Calculated properties

Ca4GeN4 in P21/c, Al on Ge's site, in the growth that favours it most by r2SCAN with HSE06 band edges => formation energy with Fermi level in mid gap 0.67 eV
orthorhombic ZnAs, S substitutional on As, defect formation energy minimized over growth conditions by r2SCAN with HSE06 band edges => formation energy with Fermi level in mid gap 1.64 eV
SrSeO3 in P2_1/c, No. 14, Y substitutional on Sr, defect formation energy minimized over growth conditions by r2SCAN+rVV10 with HSE06 band edges => formation energy with Fermi level in mid gap 1.50 eV
Mg3ZnO4 in Cm, No. 8, Zn self-interstitial, defect formation energy minimized over growth conditions by r2SCAN with HSE06 band edges (remark: further charges may be stable) => formation energy with Fermi level in mid gap 2.18 eV
NaCaSiO3(OH) in P2_1, No. 4, Ca on the Na site, defect formation energy minimized over growth conditions by r2SCAN with HSE06 band edges => formation energy with Fermi level in mid gap 0.94 eV
MgZnSeS in P3m1, No. 156, H interstitial, defect formation energy minimized over growth conditions by r2SCAN with HSE06 band edges => formation energy with Fermi level in mid gap 1.40 eV
Mg5(BO3)3F in Pnma, No. 62, O vacancy, 8d site (0.01, 0.14, 0.81), growth conditions most favorable to the defect by r2SCAN with HSE06 band edges (remark: further charges may be stable) => formation energy with Fermi level in mid gap 2.14 eV
AgZn2GaO4 in I-42m, Tb on Ag's site, in equilibrium with the phases into which the crystal would decompose by r2SCAN with HSE06 band edges (remark: further charges may be stable) => formation energy with Fermi level in mid gap 0.98 eV
Ge4Se3S in P-1, No. 2, Eu substitutional on Ge, 2i, frac. coords. 0.24 0.87 0.38, growth conditions minimizing the defect's E_form by r2SCAN+rVV10 with HSE06 band edges => formation energy with Fermi level in mid gap 0.52 eV
AgAuCl4 in C2/c, O on Cl's site, site 8f at 0.12 0.02 0.41, in equilibrium with the phases into which the crystal would decompose by r2SCAN+rVV10 with HSE06 band edges => formation energy with Fermi level in mid gap 1.86 eV
ZnAl2Se4 in I-4, Se on Al's site, site 2b at 0 0 0.5, in the growth that favours it most by r2SCAN with HSE06 band edges (remark: further charges may be stable) => formation energy with Fermi level in mid gap 1.77 eV
Hf2TiS6 in C2/m, No. 12, F substitutional on S, 4i, frac. coords. 0.37 0 0.98, growth conditions minimizing the defect's E_form by r2SCAN+rVV10 with HSE06 band edges (remark: further charges may be stable) => formation energy with Fermi level in mid gap 0.48 eV
TiGeTe6 in C2/m, No. 12, H interstitial, defect formation energy minimized over growth conditions by r2SCAN+rVV10 with HSE06 band edges => formation energy with Fermi level in mid gap 1.56 eV
Si2ON2 in Cmc2_1, No. 36, Si on the N site, defect formation energy minimized over growth conditions by r2SCAN with HSE06 band edges (remark: further charges may be stable) => formation energy with Fermi level in mid gap 4.90 eV
AgZnGaS3 in Cm, Sr on Ag's site, in the growth that favours it most by r2SCAN with HSE06 band edges => formation energy with Fermi level in mid gap 1.73 eV
Sr2ZnP2 in Cmc2_1, No. 36, Zn vacancy, defect formation energy minimized over growth conditions by r2SCAN+rVV10 with HSE06 band edges => formation energy with Fermi level in mid gap 0.83 eV
α-CuInSe2, Se self-interstitial, defect formation energy minimized over growth conditions by r2SCAN with HSE06 band edges => formation energy with Fermi level in mid gap 1.88 eV
Cu2HgSiS4 in Pmn2_1, No. 31, La substitutional on Hg, defect formation energy minimized over growth conditions by r2SCAN with HSE06 band edges (remark: further charges may be stable) => formation energy with Fermi level in mid gap 1.45 eV
AgCuGa2Se4 in I-4, No. 82, Mg substitutional on Ga, 2d position, fractional coordinates 0, 0.5, 0.75, optimal growth conditions for forming this defect by r2SCAN with HSE06 band edges => formation energy with Fermi level in mid gap 0.19 eV
CaAg2SiSe4 in I222, No. 23, Ca vacancy, defect formation energy minimized over growth conditions by r2SCAN+rVV10 with HSE06 band edges (remark: Its formation energy is below zero at every Fermi level, so either the crystal takes up this defect in bulk, or a competing phase that would limit it isn't listed) => formation energy with Fermi level in mid gap -1.67 eV
SrY2Si3O10 in P-1, No. 2, N substitutional on O, 2i, frac. coords. 0.24 0.89 0.49, growth conditions minimizing the defect's E_form by r2SCAN with HSE06 band edges => formation energy with Fermi level in mid gap 1.42 eV
LiBa2ReN4 in P2_1/m, No. 11, Tb substitutional on Li, defect formation energy minimized over growth conditions by r2SCAN with HSE06 band edges (remark: further charges may be stable) => formation energy with Fermi level in mid gap -0.08 eV
La2GeI2 in R-3m, No. 166, Te substitutional on I, defect formation energy minimized over growth conditions by r2SCAN+rVV10 with HSE06 band edges => formation energy with Fermi level in mid gap 1.36 eV
CdAl4Sb4S in R3m, No. 160, Al vacancy, 3a site at x = 0, y = 0, z = 0.79, growth conditions giving the lowest defect formation energy by r2SCAN+rVV10 with HSE06 band edges => formation energy with Fermi level in mid gap 2.35 eV
AlN in Fm-3m, No. 225, Si substitutional on Al, defect formation energy minimized over growth conditions by r2SCAN with HSE06 band edges => formation energy with Fermi level in mid gap 2.01 eV
Ba2PtZrO6 in Fm-3m, No. 225, Ba vacancy, defect formation energy minimized over growth conditions by r2SCAN with HSE06 band edges (remark: further charges may be stable) => formation energy with Fermi level in mid gap 1.26 eV
beta-Si3N4 in P6_3/m, No. 176, Au substitutional on Si, defect formation energy minimized over growth conditions by r2SCAN with HSE06 band edges => formation energy with Fermi level in mid gap 7.50 eV
luzonite Cu3AsS4, N substitutional on S, defect formation energy minimized over growth conditions by r2SCAN with HSE06 band edges (remark: further charges may be stable) => formation energy with Fermi level in mid gap 3.10 eV
Ga4Sb3As in P-43m, No. 215, Sb on the Ga site, defect formation energy minimized over growth conditions by r2SCAN+rVV10 with HSE06 band edges (remark: further charges may be stable) => formation energy with Fermi level in mid gap 1.44 eV
C22H24N4O4Zn in P-1, No. 2, H vacancy, Wyckoff 2i, x = 0.35, y = 0.5, z = 0.93, at equilibrium with the decomposition phases by r2SCAN+rVV10 with HSE06 band edges => formation energy with Fermi level in mid gap 1.02 eV
Sb2Se3 in C2/m, No. 12, Te substitutional on Sb, 4i, frac. coords. 0.3 0 0.86, growth conditions minimizing the defect's E_form by r2SCAN+rVV10 with HSE06 band edges (remark: further charges may be stable) => formation energy with Fermi level in mid gap 0.41 eV
Zr2Pt2GaSb in I-42d, No. 122, Zr vacancy, defect formation energy minimized over growth conditions by r2SCAN with HSE06 band edges => formation energy with Fermi level in mid gap 2.95 eV